When CuCd₂GaTe₄ (I4̄) is calculated with hybrid DFT (HSE06), the cell volume V (16 atoms) is 500.0 Å³.
We ran MS-B86bl on Y3ScC2 (R-3m) and found that its cell volume V (hexagonal axes, Z = 6) is 794.6 Å³.
When HgZn₃S₃Se (R3m) is calculated with DFT (r2SCAN), the cell volume V (hexagonal axes) is 523.5 Å³ and the number of formula units Z is 3.
When InGa3Al3Sb7 (Cm) is calculated with DFT (PBEsol), the cell volume V (28 atoms) is 832.0 Å³.
When Al₄PN₃ (P4̄3m) is calculated with DFT (r2SCAN), the cell volume V (8 atoms) is 100.8 Å³.
When CdAlPS (R3m) is calculated with PET-OMAD-S (machine-learned potential), the cell volume V (hexagonal axes, 12 atoms) is 266.1 Å³.
We ran DFT (PBE) on SrSnZr₂O₆ (P4/mmm) and found that its cell volume V is 145.4 Å³ and its number of atoms in the cell is 10.
When FeB-type manganese monoboride is calculated with DFT (PBEsol), the cell volume V (8 atoms) is 65.04 Å³.
When Ba₂LaBiO₆ (Fm3̄m) is calculated with DFT (r2SCAN), the cell volume V (Z = 4) is 691.2 Å³ and the volume per atom is 17.28 Å³.
We ran PBEsol+D3(BJ) on In₄PSb₂As (Pm) and found that its cell volume V is 240.3 Å³ and its number of atoms in the cell is 8.
We ran DFT (LDA) on A15 Mo₃Ga and found that its cell volume V (Z = 2) is 116.8 Å³ and its volume per atom is 14.59 Å³.
When zinc-blende SiGe (F-43m) is calculated with MACE-MPA-0 (machine-learned potential), the cell volume V is 173.6 Å³ and the number of formula units Z is 4.
We ran optPBE-vdW on cubic vanadium nitride and found that its cell volume V (8 atoms) is 70.56 Å³.
When MgRhCu2 (P4/mmm) is calculated with DFT (LDA), the cell volume V (Z = 1) is 50.69 Å³.
We ran PBE+D3(BJ) on LiAlNBr (R3m) and found that its cell volume V (hexagonal axes, 12 atoms) is 210.3 Å³.
We ran DFT (PBEsol) on Mo₂PtPd₆ (C2/m) and found that its cell volume V is 263.3 Å³ and its number of formula units Z is 2.